Q: What does r2SCAN meta-GGA give for zinc blende MgSe?
A: The hole Fröhlich coupling constant is 1.9 and the Fröhlich α for electrons is 0.71.

Q: What does r2SCAN meta-GGA give for c-BP?
A: The hole Fröhlich coupling constant is 0.0080 and the Fröhlich α for electrons is 0.0076.

Task: estimate the r2SCAN meta-GGA result for CaZn₂As₂ [P3̄m1, no. 164].
Answer: hole Fröhlich coupling constant 0.47 and Fröhlich α for electrons 0.44